r2SCAN run on MnCo3Sb12 (space group R-3, no. 148) finished: E above hull = 29 meV per atom, cohesive energy per atom = 3.10 eV atom⁻¹, electronic density of states at the Fermi level N(EF) = 0.18 per eV per atom, γ_bare = 6.7 mJ/(mol K²), crystal density = 7.33 g/cm^3, DFT+SOC formation energy = -0.104 eV atom⁻¹
r2SCAN run on Sc2CrZrS6 (space group R3, no. 146) finished: E above hull = 67 meV per atom, cohesive energy per atom = 5.26 eV atom⁻¹, electronic density of states at the Fermi level N(EF) = 0.30 per eV per atom, γ_bare = 7.0 mJ/(mol K²), crystal density = 3.44 g/cm^3
r2SCAN run on La5Ru3 (space group P-1, no. 2) finished: E above hull = 33 meV per atom, cohesive energy per atom = 5.09 eV atom⁻¹, electronic density of states at the Fermi level N(EF) = 0.75 per eV per atom, γ_bare = 14.08 mJ/(mol K²), crystal density = 7.69 g/cm^3
r2SCAN run on CePt2Ge2 (space group P4/nmm) finished: E above hull = 11 meV per atom, cohesive energy per atom = 5.61 eV atom⁻¹, electronic density of states at the Fermi level N(EF) = 0.59 per eV per atom, γ_bare = 7.00 mJ/(mol K²), crystal density = 11.75 g/cm^3
r2SCAN run on Cu2GaSe3 (space group Imm2, no. 44) finished: E above hull = 0.0 meV per atom, cohesive energy per atom = 3.50 eV atom⁻¹, electronic density of states at the Fermi level N(EF) = 0.50 per eV per atom, γ_bare = 7.02 mJ/(mol K²), crystal density = 5.65 g/cm^3
r2SCAN run on SrCoAs2 (space group Cmcm, no. 63) finished: E above hull = 68 meV per atom, cohesive energy per atom = 3.75 eV atom⁻¹, electronic density of states at the Fermi level N(EF) = 0.40 per eV per atom, γ_bare = 3.80 mJ/(mol K²), crystal density = 6.19 g/cm^3
r2SCAN run on Ca2Pd5Sn (space group I4mm) finished: E above hull = 71 meV per atom, cohesive energy per atom = 4.13 eV atom⁻¹, electronic density of states at the Fermi level N(EF) = 0.25 per eV per atom, γ_bare = 4.80 mJ/(mol K²), crystal density = 8.41 g/cm^3, DFT+SOC formation energy = -0.630 eV atom⁻¹
r2SCAN run on Y3Pt2Au (space group Cmmm, no. 65) finished: E above hull = 72 meV per atom, cohesive energy per atom = 5.68 eV atom⁻¹, electronic density of states at the Fermi level N(EF) = 0.59 per eV per atom, γ_bare = 8.34 mJ/(mol K²), crystal density = 10.87 g/cm^3, DFT+SOC formation energy = -1.137 eV atom⁻¹
r2SCAN run on Co2NiAl (space group I-4m2, no. 119) finished: E above hull = 91 meV per atom, cohesive energy per atom = 4.67 eV atom⁻¹, electronic density of states at the Fermi level N(EF) = 0.74 per eV per atom, γ_bare = 6.96 mJ/(mol K²), crystal density = 7.40 g/cm^3
r2SCAN run on ScCoB4 (space group Pbam, no. 55) finished: E above hull = 0.0 meV per atom, cohesive energy per atom = 6.24 eV atom⁻¹, electronic density of states at the Fermi level N(EF) = 0.31 per eV per atom, γ_bare = 4.38 mJ/(mol K²), crystal density = 4.76 g/cm^3
r2SCAN run on Ag4Al3 (space group P-1, no. 2) finished: E above hull = 29 meV per atom, cohesive energy per atom = 3.20 eV atom⁻¹, electronic density of states at the Fermi level N(EF) = 0.23 per eV per atom, γ_bare = 3.78 mJ/(mol K²), crystal density = 7.43 g/cm^3
r²SCAN+rVV10 run on TiSeS (space group P2/m, no. 10) finished: E above hull = 6 meV per atom, cohesive energy per atom = 4.97 eV atom⁻¹, electronic density of states at the Fermi level N(EF) = 0.10 per eV per atom, γ_bare = 0.69 mJ/(mol K²), crystal density = 4.25 g/cm^3